Calculated properties

1. C₁₆H₁₄K₂N₆O₅ [#5], electrons: HSE06+SOC Seebeck coefficient at 600 K and a carrier concentration of 1e+18 cm⁻³ -667 μV K⁻¹, Seebeck coefficient at 600 K and a carrier concentration of 1e+19 cm⁻³ -469 μV K⁻¹, Seebeck coefficient at 600 K and a carrier concentration of 1e+20 cm⁻³ -270 μV K⁻¹, Seebeck coefficient at 600 K and a carrier concentration of 1e+21 cm⁻³ -75 μV K⁻¹
2. ZrSe₃ [#63], holes: r2SCAN+SOC (remark: The undoped crystal's own electrons and holes change the coefficient by 10 μV/K or more up to 10¹⁹ per cm³ at 600 K and up to 10²⁰ at 900 K, and the second set's often at heavier doping and lower temperature too. Those values, of which some even have their sign reversed, hang on the gap, and on giving electrons and holes the same relaxation time. r2SCAN usually makes a gap too narrow) Seebeck coefficient at 600 K and a carrier concentration of 1e+18 cm⁻³ 42 μV K⁻¹, Seebeck coefficient at 600 K and a carrier concentration of 1e+19 cm⁻³ 406 μV K⁻¹, Seebeck coefficient at 600 K and a carrier concentration of 1e+20 cm⁻³ 234 μV K⁻¹, Seebeck coefficient at 600 K and a carrier concentration of 1e+21 cm⁻³ 90 μV K⁻¹